Calculated properties

We ran r²SCAN on Ni3RhZr4 (Pmm2) and found that its unscreened intraband plasma energy is 3.43 eV, its smallest principal Drude plasma energy ħω_p is 3.08 eV, its energy of the lowest-lying plasmon is 14.41 eV, its −ε′/ε″ (633 nm) is 0.06, its solar absorptance α_s (opaque) is 41 % and its luminous transmittance of a 10 nm thick film is 22 %. We ran r2SCAN+U on BaF6MoTl (P-31c) and found that its electron density-of-states effective mass is 0.69 m_e, its 300 K effective density of conduction-band states N_C is 1.4e+19 cm^-3, its energy of the next same-spin conduction band above the lowest conduction band is 1.50 eV, its exchange splitting between the conduction band minima of the two spin channels is 0.10 eV, its effective mass (holes) is 4.1 m_e and its hole density-of-states effective mass is 3.4 m_e. When the Ag6Al (001) surface (C2/m) (18.8 Å thick film) is calculated with vdW-DF2, the workfunction is 4.19 eV. We ran r2SCAN with HSE06 band edges on a Cl dopant on a S site (Cl_S) in KPt2S3 (R-3m) (under the most favorable growth conditions for the defect) and found that its E_form at the VBM (q = +1) is 1.22 eV, its E_form at the VBM (q = 0) is 2.37 eV and its E_form at the VBM (q = -1) is 4.17 eV.